{"formula": "P4/nmm SnO(001)/I4/mmm Sr3Ti2O7(001)", "xc": "r²SCAN+rVV10", "work of separation [J/m²]": 0.356, "shortest distance across [Å]": 3.58, "interface dipole [eV]": 0.137}
{"formula": "Immm CsS(011)/P4/nmm SrHBr(001)", "xc": "r²SCAN+rVV10", "work of separation [J/m²]": 0.15, "shortest distance across [Å]": 3.72, "interface dipole [eV]": -0.08}
{"formula": "Fm-3m SrS(100)/I-42d MgSiAs2(001), coincidence cell 2", "xc": "r²SCAN+rVV10", "work of separation [J/m²]": 0.646, "shortest distance across [Å]": 2.59, "interface dipole [eV]": -2.31}
{"formula": "R-3m YOF(0001) on P63/mmc WSe2(0001)", "xc": "r²SCAN+rVV10", "work of separation [J/m²]": 0.28, "shortest distance across [Å]": 3.10, "interface dipole [eV]": -0.04}